I4/mcm Co<sub>2</sub>B(101) deposited on Pnma Sb<sub>2</sub>Se<sub>3</sub>(100) by r2SCAN+rVV10 (remark: this method failed a lab check: work of separation) → work of separation 1.95 J/m²
orthorhombic dicalcium silicide, substitutional Ni on the Ca site (Ni<sub>Ca</sub>), site 4c at 0.15 0.25 0.58, in the growth that favours it most by r2SCAN with HSE06 band edges → formation energy with Fermi level in mid gap 2.00 eV
YScO<sub>3</sub> (yttrium scandate) in Pnma, No. 62, substitutional Mg on the Y site (Mg<sub>Y</sub>), in the growth that favours it most by r2SCAN with HSE06 band edges → formation energy with Fermi level at valence band top (charge +1) 1.61 eV, formation energy with Fermi level at valence band top (charge 0) 2.11 eV, formation energy with Fermi level at valence band top (charge -1) 2.99 eV
Sr<sub>3</sub>MgSn<sub>6</sub> in R-3c, No. 167 by r²SCAN → formation energy -0.49 eV/atom
FePd<sub>4</sub>ZnGa<sub>2</sub> in P4/mmm, No. 123 by r²SCAN → states at the Fermi level per eV per atom of its element (Fe 3d) 0.83, states at the Fermi level per eV per atom of its element (Pd 4d) 0.26, states at the Fermi level per eV per atom of its element (Zn 3d) 0.007, states at the Fermi level per eV per atom of its element (Ga 4s) 0.048, states at the Fermi level per eV per atom of its element (Ga 4p) 0.44
BaNiF<sub>6</sub> (barium hexafluoronickelate(IV)) in R-3m, No. 166 by GW (G0W0@r2SCAN) → calculated band gap 5.12 eV
C<sub>6</sub>H<sub>6</sub>CuIN<sub>2</sub>O in P2<sub>1</sub>/c, No. 14 by r2SCAN+rVV10 → elastic constant (C44) 5.8 GPa, elastic constant (C55) 11.1 GPa, elastic constant (C66) 5.8 GPa, elastic constant (C15) 6.1 GPa, elastic constant (C25) 1.0 GPa, elastic constant (C35) 8.1 GPa
YZr<sub>2</sub>Te<sub>3</sub> in C2/m, No. 12 by r2SCAN+rVV10 → formation energy -1.14 eV/atom